DFT results

BrITl2 [P6_3/mmc], temperature: 300 by self-consistent phonons (a learned potential corrected by PBEsol, on DFT's structure as the potential relaxed it when warm) -> vibrational entropy at 300 K by SCPH in a potential corrected to PBEsol 250.8 J/(mol K), temperature from which it is stable by SCPH in a potential corrected to PBEsol 0.0 K